formula & space group & functional & lightness (L*) & a* coordinate in CIELAB color space & b* & CIELAB chroma C* \\
\hline
Co2NiCu & R-3m & r2SCAN & 84 & 1 & 3 & 3 \\
ordered CaIn0.8Al0.2 & P4/mmm, no. 123 & r2SCAN & 80 & 10 & -1 & 10 \\